Computed values

Compound & Space group & Method & Result \\
\hline
FeBaTe3 & Amm2 & DFT (r2SCAN) & conventional cell volume 318.7 Å³; number of atoms in the cell 10 \\
In7NP3As3 & Imm2 & DFT (PBEsol) & cell volume (Z = 2) 695.0 Å³ \\
RhCo & P-6m2 & SevenNet-0 (machine-learned potential) & cell volume (Z = 1) 25.22 Å³ \\
perovskite KZnF3 & Pm-3m & DFT (r2SCAN) & unit-cell volume 66.45 Å³; number of formula units Z 1 \\
AgRbPo & Pnma & r2SCAN+rVV10 & volume of the unit cell 385.0 Å³; number of atoms in the cell 12 \\
TiHfO4 & Pmc21 & DFT (PBEsol) & unit cell volume (12 atoms) 219.3 Å³; volume per atom 18.28 Å³ \\
Au2Pt3PdHf2 & C222 & DFT (r2SCAN) & cell volume (Z = 2) 265.8 Å³ \\
Sn3TiO8 & Immm & DFT (r2SCAN) & conventional cell volume 280.3 Å³; number of atoms in the cell 24 \\
Lu4Ba3O9 & R32 & DFT (PBEsol) & cell volume V (hexagonal axes, 48 atoms) 761.6 Å³ \\
Cd3MgS2Te2 & R3m & PET-OMAD-S (machine-learned potential) & cell volume (hexagonal axes, 24 atoms) 691.5 Å³ \\
rock-salt YSe & - & PET-OMAD-S (machine-learned potential) & volume of the unit cell (8 atoms) 184.2 Å³ \\
rhombohedral BiFeO3 & R3c & SevenNet-0 (machine-learned potential) & unit-cell volume (hexagonal axes) 388.0 Å³; number of formula units Z 6 \\
Ba2GaVO6 & Fm-3m & SCAN & unit cell volume 491.3 Å³; number of atoms in the cell 40; volume per atom 12.28 Å³ \\
AlBN2 & P-6m2 & PBE+D3 & unit cell volume 50.03 Å³; number of atoms in the cell 4 \\
TiAu6Zn & P4/mmm & SevenNet-l3i5 (machine-learned potential) & cell volume (8 atoms) 140.0 Å³ \\
CaMg5Se6 & Cm & DFT (PBEsol) & unit-cell volume 658.0 Å³; number of atoms in the cell 24 \\
zinc-blende SiGe & F-43m & DFT (PBE) & volume of the unit cell 175.6 Å³; number of atoms in the cell 8 \\
CaCNP & R3m & PET-OMat-S (machine-learned potential) & volume of the conventional unit cell (hexagonal axes, 12 atoms) 245.2 Å³; volume per atom 20.43 Å³ \\
GaZn2Hf3 & P4/mmm & hybrid DFT (HSE06) & unit-cell volume (Z = 1) 108.8 Å³ \\
Sr2Pd4As3 & I-4m2 & DFT (r2SCAN) & unit-cell volume 374.8 Å³; number of atoms in the cell 18; volume per atom 20.82 Å³ \\
PtRhLa2P2 & P-6m2 & r2SCAN+D3(BJ) & unit-cell volume 123.5 Å³; number of formula units Z 1 \\
RuMo2W3 & Amm2 & MACE-MPA-0 (machine-learned potential) & unit-cell volume (Z = 2) 186.2 Å³ \\
AlIn7O12 & I41/acd & DFT (r2SCAN) & volume of the conventional unit cell 2043 Å³; number of formula units Z 8 \\
Zr2N2Te & P63/mmc & r2SCAN+rVV10 & unit-cell volume 166.1 Å³; number of atoms in the cell 10 \\
Lu4S & R-3m & MACE-MPA-0 (machine-learned potential) & volume of the conventional unit cell (hexagonal axes) 393.3 Å³; number of atoms in the cell 15 \\
PtZn2Ga & P4/mmm & r2SCAN+rVV10 & cell volume (4 atoms) 56.60 Å³ \\
Rh2YGe2 & P4/nmm & DFT (r2SCAN) & unit-cell volume (10 atoms) 175.2 Å³ \\
CuBiOS & P4/nmm & r2SCAN-L & volume of the conventional unit cell 129.4 Å³; number of formula units Z 2 \\
Al5Ni2Ho & Immm & DFT (r2SCAN) & cell volume (Z = 2) 255.4 Å³ \\
Bi2CdSn2 & I4/mmm & PET-OMat-S (machine-learned potential) & cell volume (Z = 2) 309.8 Å³ \\
BaAuNaTe2 & P2/c & PET-OMat-S (machine-learned potential) & unit cell volume 369.7 Å³; number of formula units Z 2 \\
NbTaS8 & P422 & DFT (PBEsol) & unit cell volume 182.5 Å³; number of atoms in the cell 10 \\